{"compound": "jeremejevite Al6(BO3)5F3", "method": "r2SCAN meta-GGA", "3p orbital population per Al atom (occupied states)": 0.7, "mean energy of the filled aluminum 3p states measured from the valence band edge [eV]": -4.28, "2p orbital population per B atom (occupied states)": 1.0, "mean energy of the filled boron 2p states measured from the valence band edge [eV]": -4.36, "2p orbital population per O atom (occupied states)": 5.0, "mean energy of the filled oxygen 2p states measured from the valence band edge [eV]": -2.88}
{"compound": "triclinic Fe9O10", "space_group": "P-1, no. 2", "method": "r2SCAN+U", "3d orbital population per Fe atom (occupied states)": 6.1, "mean energy of the filled iron 3d states measured from the valence band edge [eV]": -4.32, "2p orbital population per O atom (occupied states)": 5.2, "mean energy of the filled oxygen 2p states measured from the valence band edge [eV]": -4.38}